Calculated properties

crystal; space group; functional; Wad on Ag(111) (r²SCAN+rVV10) [J m⁻²]; γ_int with Ag(111) (r²SCAN+rVV10) [J m⁻²]; adhesion-to-cohesion ratio for contact with silver (111) at the r²SCAN-rVV10 level
HfLi₂F₆; P3̄1m, No. 162; r2SCAN+rVV10; 0.34; 1.32; 0.14